Computed values

## Sc2Mo6O21 (R-3)
DFT (r2SCAN) results
B_0: 20 GPa

## Sc3Ru4Al (Pmmm)
DFT (r2SCAN) results
B_0: 164 GPa

## trirutile CoTa2O6
DFT (r2SCAN) results
B_0: 207 GPa

## La2ScAu2 (P4/mbm)
DFT (r2SCAN) results
B_0: 68 GPa

## RbY(SeO3)2 (Pnma)
DFT (r2SCAN) results
B_0: 29 GPa

## LiGaSeS (Cc)
DFT (r2SCAN) results
B_0: 44 GPa

## Sc2SnSe4 (R-3m)
r2SCAN+rVV10 results
B_0: 38 GPa

## ErCo2Ge2 (I4/mmm)
DFT (r2SCAN) results
B_0: 128 GPa

## In2AlNAs2 (I-4m2)
hybrid DFT (HSE06) results
B_0: 83 GPa

## Ga2Si2O7 (P2_1/c)
SevenNet-l3i5 (machine-learned potential) results
B_0: 112 GPa

## Pt2CuAu (R-3m)
DFT (r2SCAN) results
B_0: 211 GPa

## BaMnF4 (Cmc2_1)
r2SCANh, Reuss's bound, as under hydrostatic pressure results
B_0: 55 GPa

## V5InC2 (Immm)
PET-OMat-S (machine-learned potential) results
B_0: 175 GPa

## ZnMo2O4 (Pnma)
r2SCAN+U results
B_0: 172 GPa

## Al4P2AsSb (Pmm2)
GFN1-xTB (tight binding) results
B_0: 69 GPa

## Ba4SnTe5 (I4)
r2SCAN+rVV10 results
B_0: 32 GPa